r2SCAN run on rhombohedral Hf7N6Tl2 [No. 166] finished: unit cell volume (hexagonal axes) = 636.8 Å³, number of atoms in the cell = 45
r2SCAN+rVV10 run on C14H15F6IrO [P-1] finished: unit-cell volume (74 atoms) = 720.0 Å³
r2SCAN run on orthorhombic Nb4SiTe4 [No. 55] finished: conventional cell volume (36 atoms) = 1009 Å³, volume per atom = 28.02 Å³
PBE run on orthorhombic Al4GaP5 [No. 44] finished: volume of the unit cell = 417.7 Å³, number of formula units Z = 2
r2SCAN run on orthorhombic MgPd4Te [No. 38] finished: cell volume V (12 atoms) = 196.9 Å³
PBE run on cubic Ag [No. 229] finished: unit cell volume (2 atoms) = 36.04 Å³
r2SCAN+rVV10 run on HfS2 [R-3m] finished: cell volume V (hexagonal axes) = 206.0 Å³, number of atoms in the cell = 9, volume per atom = 22.89 Å³
CHGNet 0.3.0 (machine-learned potential) run on MoO2 [Fd-3m] finished: unit cell volume (Z = 16) = 726.9 Å³
PBE run on cubic Al13As4Cr4 [No. 216] finished: unit cell volume = 1348 Å³, number of atoms in the cell = 84
WC run on simple cubic Sb finished: unit cell volume (1 atom) = 29.02 Å³
r2SCAN run on monoclinic Hf15O32Tc [No. 8] finished: cell volume V = 953.3 Å³, number of formula units Z = 2
r2SCAN+rVV10 run on TlFe3Te3 [P21/m] finished: volume of the unit cell (Z = 2) = 329.4 Å³
PBEsol run on Au4CuAg4 [I-42m] finished: cell volume V = 312.2 Å³, number of formula units Z = 2
r2SCAN run on monoclinic F2OPd2 [No. 15] finished: conventional cell volume (Z = 4) = 288.8 Å³
r2SCAN+rVV10 run on orthorhombic NaPrSe3Sn [No. 44] finished: unit cell volume = 328.2 Å³, number of atoms in the cell = 12, volume per atom = 27.35 Å³
HSEsol run on trigonal Na2SnTe2 [No. 164] finished: conventional cell volume (Z = 1) = 155.8 Å³, volume per atom = 31.15 Å³
PET-OMat-S (machine-learned potential) run on tetragonal Ag4Ba2InSi3 [No. 115] finished: conventional cell volume = 235.0 Å³, number of formula units Z = 1
PET-OMat-S (machine-learned potential) run on rhombohedral GaPu2Zn3 [No. 166] finished: unit cell volume (hexagonal axes, Z = 3) = 344.8 Å³
r2SCAN+rVV10 run on monoclinic GeSSeSn [No. 6] finished: volume of the unit cell = 192.4 Å³, number of atoms in the cell = 8
optPBE-vdW run on tetragonal Nb2NiPdTa2 [No. 99] finished: unit cell volume = 99.32 Å³, number of atoms in the cell = 6, volume per atom = 16.55 Å³
PBEsol run on orthorhombic Al2CuIr [No. 67] finished: unit-cell volume = 211.8 Å³, number of formula units Z = 4, volume per atom = 13.24 Å³
r2SCAN run on monoclinic Ca3I2O6Se2 [No. 15] finished: conventional cell volume (52 atoms) = 1001 Å³
r2SCAN run on tetragonal Ni2Si2Th [No. 139] finished: cell volume (10 atoms) = 157.7 Å³
rSCAN run on orthorhombic Hf2O6Sn [No. 71] finished: volume of the unit cell = 192.6 Å³, number of formula units Z = 2